DFT results

Compound, Space group, Theory, Result
CdZnS2, "P3m1, no. 156", MACE-MPA-0+D3(BJ) (machine-learned potential), cell volume V 356.4 Å³; number of atoms in the cell 16
B-type scandium sesquioxide, -, DFT-r2SCAN, unit-cell volume 332.1 Å³; number of formula units Z 6; volume per atom 11.07 Å³
V5Al4, "I4/mmm, no. 139", PET-OMat-S (machine-learned potential), volume of the unit cell (18 atoms) 258.0 Å³; volume per atom 14.34 Å³
K2CuNbSe4, Fddd, DFT-PBE, conventional cell volume 1948 Å³; number of formula units Z 8
TiNbRu2, "P4/mmm, no. 123", DFT-PBE, unit cell volume (Z = 1) 61.48 Å³
Mg3WN3, "Cmcm, no. 63", PET-MAD-S 1.6 (machine-learned potential), volume of the conventional unit cell (Z = 4) 326.6 Å³
K4Cu2SbBi, "Amm2, no. 38", DFT-PBEsol, cell volume (16 atoms) 515.1 Å³
Sc2Ni2Si, "Immm, no. 71", DFT-HSE06, unit cell volume (Z = 2) 152.4 Å³; volume per atom 15.24 Å³
RuSi3, "P-1, no. 2", DFT-r2SCAN, cell volume V (64 atoms) 1027 Å³; volume per atom 16.05 Å³
ferroelectric lithium metaniobate, -, HISS, "unit cell volume (hexagonal axes, 30 atoms) 311.7 Å³"
Ba2PdNiSb2, "P-6m2, no. 187", DFT-PBEsol, cell volume V (Z = 1) 168.8 Å³
Rb2YUTe4, P2/m, r²SCAN+rVV10, unit cell volume 303.8 Å³; number of formula units Z 1